Simulation summary

rev-vdW-DF2 run on trigonal SrB2O3F2 (P31m) finished: E_f = -3.12 eV/atom
r²SCAN run on Na4SnSi2Se6 (C2) finished: E_f = -0.97 eV/atom
r²SCAN run on trigonal ZrNbFe3Ga (P-3m1) finished: E_f = -0.26 eV/atom
r2SCAN+rVV10 run on Ta3Se4S2 (P3m1) finished: E_f = -1.01 eV/atom
MS2 run on CdSc2S4 thiospinel finished: E_f = -1.71 eV/atom
r²SCAN run on Sc3HfAl4 (Pmma) finished: E_f = -0.43 eV/atom
r²SCAN run on trigonal BaRu2O6 (P-31m) finished: E_f = -1.67 eV/atom
SCAN run on tetragonal CuHg2AlS4 (I-42m) (remark: doubtful: it includes the strain energy of another functional's geometry) finished: E_f = -0.56 eV/atom
MACE-MPA-0 (machine-learned potential) run on Mn2AlGaN (P4/mmm) finished: E_f = -0.36 eV/atom
GGA-PBEsol run on tetragonal BaGa3Si (I4mm) finished: E_f = -0.40 eV/atom
r2SCAN+U run on NiPd2O3 (R-3m) finished: E_f = -0.59 eV/atom
r²SCAN run on orthorhombic RaPd5 (Pnma) finished: E_f = -0.24 eV/atom
GGA-PBEsol run on rhombohedral Al7P5Sb2 (R3m) finished: E_f = -0.38 eV/atom
vdW-DF2 run on full-Heusler Pd2MnSn finished: E_f = -0.23 eV/atom
mBEEF run on tetragonal W5TiAl2 (P-4m2) finished: E_f = -0.14 eV/atom
r²SCAN run on Ba2LaV3O11 (P21/c) finished: E_f = -3.13 eV/atom
r2SCAN+rVV10 run on tetragonal ZnSn2As2 (I4_1/amd) finished: E_f = -0.14 eV/atom
GGA-PBEsol run on rhombohedral LaCeTiAlO6 (R3) finished: E_f = -3.27 eV/atom
r²SCAN run on PdRuF5 (P-1) finished: E_f = -1.64 eV/atom
TPSS run on hexagonal KIrS2 (P6_3/mmc) (remark: doubtful: it includes the strain energy of another functional's geometry) finished: E_f = -0.67 eV/atom
r2SCAN+U run on Cu3RuF8 (P21) finished: E_f = -1.73 eV/atom
r²SCAN run on Sr2PtZn (P4/mmm) finished: E_f = -0.49 eV/atom
r²SCAN run on Mg4IrSn (P-1) finished: E_f = -0.25 eV/atom
r²SCAN run on tetragonal Ca2Au4Zn3Sn (P-4m2) finished: E_f = -0.52 eV/atom